First-principles data

tetragonal RhHgPb [P4/mbm] by r²SCAN+rVV10 -> shear modulus 38 GPa, Young's modulus 100 GPa
CsRb2F6 [Immm] by PBE0 -> volume 21.6 Å³ per atom
orthorhombic LaSiH [Cmcm] by r²SCAN -> volume 18.2 Å³ per atom
NaN3 [R-3m], -1.6% biaxial strain in the (0001) plane by HSE06@PBE -> calculated smallest direct gap 5.703 eV
cubic Sr<sub>2</sub>HfZrO<sub>6</sub> [Fm-3m] by HSE -> energy of formation -3.40 eV per atom
hexagonal CaPtCd [P-62m], wavelength: 633, thickness: 10 by r²SCAN, for the best-conducting or the mean polarisation -> energy of the lowest plasmon for the best-conducting or the mean polarisation 7.55 eV
triclinic Sm<sub>3</sub>Ga<sub>5</sub>HfO<sub>14</sub> [P1] by r²SCAN -> bulk modulus 145 GPa
EuMgF4 [Cmcm] by r²SCAN+U, with Eu²⁺ and U = 5 eV -> position of the lowest empty 4f level by r2SCAN+U 14.8 eV, position of the highest filled 4f level by r2SCAN+U 4.0 eV
rhombohedral LuMnFeO<sub>4</sub> [R3m] by r²SCAN+U -> energy of formation -2.57 eV per atom
tetragonal Ba<sub>2</sub>CoFeO<sub>6</sub> [I4/mmm] by r²SCAN+U -> density 6.33 g/cm³, states at Fermi level 0.206 per eV per atom
trigonal TiReTc [P3m1] by r²SCAN -> calculated band gap 0.00 eV
triclinic P<sub>8</sub>Se<sub>12</sub> [P-1] by r²SCAN+D4 -> density 3.46 g/cm³, energy above competing phases 53 meV/atom
CdTe, (001) biaxial strain, ε = +1.5% by GGA-PBEsol -> mean electron mass 0.05 electron masses [expt.: unstrained CdTe (F-43m): electron mass 0.096 m_e (298 K, density-of-states)]
LiZr3Fe8 [P-4m2] by r²SCAN, from the Fermi surface -> mean plasma frequency 2.82 eV
monoclinic LuTaO<sub>4</sub> [P2<sub>1</sub>] by r²SCAN -> energy of formation -3.46 eV per atom
Mo2SSe3 [P3m1], +2% biaxial strain in the (0001) plane, other dimensions held by r²SCAN+D3(BJ) -> mean electron mass 0.63 electron masses